Calculations on Ag2CoTe2 in Ibam with r2SCAN yield a largest atomic moment of 1.91 μB, a magnetisation of 0.00 T, a size of the spin polarisation at Fermi level of 0.0 % and a lead of parallel spins over the best other order of -36 meV per magnetic atom.

Calculations on tantalum niobium carbide (Ta₃NbC₂) in P3m1 with PBEsol yield an elastic constant C44 of 116.0 GPa, a Poisson's ratio (Hill average) of 0.281, a longitudinal speed of sound in a polycrystal of 5.751 km/s, a transverse speed of sound in a polycrystal of 3.174 km/s and an elastic Debye temperature of 440.5 K.

Calculations on hexagonal InGaO3 in P63/mmc with r2SCAN+rVV10 with independent particles and HSE06's gap, where absorption reaches 1 per μm (remark: by direct transitions alone, 0.26 eV above the indirect gap) yield a photon energy at which absorption reaches 1 per μm of 3.61 eV.

Calculations on the Ti-W-Al compound Ti₃W₃Al₂ in R32 with EAM (force field) yield an elastic constant C44 of 86.63 GPa, a Poisson's ratio (Hill average) of 0.344, a longitudinal speed of sound in a polycrystal of 5.418 km/s, a transverse speed of sound in a polycrystal of 2.639 km/s and an elastic Debye temperature of 340.7 K.